DFT results

Q: What does r2SCAN+rVV10 give for F-43m BeTe(110) on P-4m2 InGaP2(112) [zincblende (110)]?
A: The work of separation is 1.52 J/m², the shortest interatomic distance across the interface is 2.13 Å and the interface dipole Δ is -0.01 eV.

Q: What does r2SCAN+rVV10 give for Pa-3 RuSe2(100) on P42/mnm GeO2(100), fit 2?
A: The work of separation is 0.725 J/m², the shortest interatomic distance across the interface is 2.26 Å and the interface dipole Δ is -1.06 eV.

Task: estimate the r2SCAN+rVV10 result for the Tc(101̄1)/cubic ZnS(110) interface (remark: this method failed a lab check: work of separation).
Answer: work of separation 2.39 J/m²

Task: estimate the r2SCAN+rVV10 result for the Ti(0001)/BaCu₄S₃(021) interface (remark: this method failed a lab check: work of separation).
Answer: work of separation 3.19 J/m²

Task: estimate the r2SCAN+rVV10 result for the LaSF(101)/La₂O₂S(011̄1) interface, lattice match 2.
Answer: work of separation 1.09 J/m², shortest interatomic distance across the interface 2.40 Å and interface dipole Δ 1.11 eV

Q: What does r2SCAN+rVV10 give for Pmmn Cu3Sn(100) on Cmce KO(111) (remark: this method failed a lab check: work of separation)?
A: The work of separation is 0.444 J/m².

Task: estimate the r2SCAN+rVV10 result for the Ta(110)/Ti-terminated Ti₃AlC₂(0001) interface.
Answer: work of separation 4.67 J/m², work of adhesion (lesser of the work of separation and twice the metal surface energy) 4.67 J/m², Young contact angle θ_Y 51 deg and interlayer distance at the interface 2.54 Å

Q: What does r2SCAN+rVV10 give for P-3m1 Ti2O(0001) on F-43m AlSb(100), fit 4 (remark: this method failed a lab check: work of separation)?
A: The work of separation is 2.55 J/m².

Task: estimate the r2SCAN+rVV10 result for the Ge₃N₄(101̄0)/GaAs(110) interface.
Answer: work of separation 1.68 J/m², shortest interatomic distance across the interface 1.86 Å and interface dipole Δ 0.29 eV

Task: estimate the r2SCAN+rVV10 result for R-3m PtCoO2(01-12) on Im-3m Nb(110).
Answer: work of separation 4.09 J/m², shortest interatomic distance across the interface 1.99 Å and ΔΦ (PtCoO₂ relative to Nb) 0.354 eV

Task: estimate the r2SCAN+rVV10 result for I-42d AgAlS2(110) on Fd-3m Si(110), fit 2.
Answer: work of separation 1.57 J/m², shortest interatomic distance across the interface 2.18 Å and interface dipole Δ -0.262 eV

Task: estimate the r2SCAN+rVV10 result for the Pd₂Ge(101̄1)/PtGe₂(010) interface.
Answer: work of separation 2.30 J/m², shortest interatomic distance across the interface 2.49 Å and ΔΦ (Pd₂Ge relative to PtGe₂) -0.102 eV

Task: estimate the r2SCAN+rVV10 result for the Pa(101)/β-MoTe₂(001) interface.
Answer: work of separation 1.64 J/m², shortest interatomic distance across the interface 3.06 Å and ΔΦ (Pa relative to MoTe₂) -1.20 eV

Task: estimate the r2SCAN+rVV10 result for the AlInP₂(100) [zincblende (110)]/SnSe(100) [Pnma] interface.
Answer: work of separation 0.384 J/m², shortest interatomic distance across the interface 2.84 Å and interface dipole Δ 0.315 eV

Task: estimate the r2SCAN+rVV10 result for the Ag₂BaSnSe₄(100)/Si(110) interface.
Answer: work of separation 1.30 J/m² and shortest interatomic distance across the interface 2.27 Å

Task: estimate the r2SCAN+rVV10 result for the Fe₂O₃(011̄2)/AlInN₂(010) [wurtzite (10-10)] interface.
Answer: work of separation 1.42 J/m², shortest interatomic distance across the interface 2.04 Å and interface dipole Δ 0.37 eV

Q: What does r2SCAN+rVV10 give for the CrN(100)/orthorhombic CaSnO₃(010) interface?
A: The work of separation is 2.35 J/m², the shortest interatomic distance across the interface is 2.01 Å and the interface dipole Δ is -0.12 eV.

Task: estimate the r2SCAN+rVV10 result for Pm-3m MgAu(110) on Fm-3m Cu(100), fit 4.
Answer: work of separation 2.64 J/m², shortest interatomic distance across the interface 2.61 Å and ΔΦ (MgAu relative to Cu) -0.431 eV

Task: estimate the r2SCAN+rVV10 result for the tetragonal GeO₂(101)/AgGaS₂(101) interface.
Answer: work of separation 0.59 J/m², shortest interatomic distance across the interface 1.94 Å and interface dipole Δ -0.50 eV

Task: estimate the r2SCAN+rVV10 result for the Lu₂O₃(110)/MgTiO₃(101̄4) interface.
Answer: work of separation 1.74 J/m², shortest interatomic distance across the interface 1.86 Å and interface dipole Δ -1.61 eV

Q: What does r2SCAN+rVV10 give for the PbSe(110)/ScPdSb(110) interface?
A: The work of separation is 1.72 J/m², the shortest interatomic distance across the interface is 2.64 Å and the interface dipole Δ is -0.268 eV.

Q: What does r2SCAN+rVV10 give for the InGaO₃(112̄0)/InP(100) interface, lattice match 2?
A: The work of separation is 1.37 J/m², the shortest interatomic distance across the interface is 2.12 Å and the interface dipole Δ is -0.116 eV.

Q: What does r2SCAN+rVV10 give for the CdSiAs₂(110)/AlGaAs₂(112) [zincblende (110)] interface, lattice match 3?
A: The work of separation is 1.57 J/m², the shortest interatomic distance across the interface is 2.40 Å and the interface dipole Δ is -0.09 eV.

Task: estimate the r2SCAN+rVV10 result for the BaF₂(110)/MgO(100) interface.
Answer: work of separation 0.564 J/m², shortest interatomic distance across the interface 2.29 Å and interface dipole Δ -1.75 eV

Task: estimate the r2SCAN+rVV10 result for Im-3m Na(100) on I4/mmm Y2BiO2(001).
Answer: work of separation 1.40 J/m², shortest interatomic distance across the interface 3.06 Å and ΔΦ (Na relative to Y₂BiO₂) -2.29 eV

Task: estimate the r2SCAN+rVV10 result for the K₃OI(100)/SnS₂(0001) interface.
Answer: work of separation 0.54 J/m², shortest interatomic distance across the interface 3.13 Å and interface dipole Δ -2.62 eV

Task: estimate the r2SCAN+rVV10 result for the LaMg₂(110)/Sn(100) interface.
Answer: work of separation 2.00 J/m², shortest interatomic distance across the interface 2.83 Å and ΔΦ (LaMg₂ relative to Sn) -0.555 eV

Q: What does r2SCAN+rVV10 give for the PrMg₂(111)/LaZn(111) interface?
A: The work of separation is 1.89 J/m², the shortest interatomic distance across the interface is 2.76 Å and the ΔΦ (PrMg₂ relative to LaZn) is -0.191 eV.

Task: estimate the r2SCAN+rVV10 result for the Nb₃Se₄(101̄0)/MgSb₂O₆(001) interface (remark: this method failed a lab check: work of separation).
Answer: work of separation 2.26 J/m²

Q: What does r2SCAN+rVV10 give for the Ti₃B₄(001)/V₃Sb(100) interface?
A: The work of separation is 3.70 J/m², the shortest interatomic distance across the interface is 2.34 Å and the ΔΦ (Ti₃B₄ relative to V₃Sb) is 0.48 eV.

Q: What does r2SCAN+rVV10 give for the ferroelectric orthorhombic HfO₂(210)/CaPtF₆(011̄2) interface?
A: The work of separation is 1.07 J/m², the shortest interatomic distance across the interface is 2.11 Å and the interface dipole Δ is -0.32 eV.

Q: What does r2SCAN+rVV10 give for the Ta(100)/Nb₃Sn(100) interface?
A: The work of separation is 4.11 J/m², the shortest interatomic distance across the interface is 2.63 Å and the ΔΦ (Ta relative to Nb₃Sn) is 0.15 eV.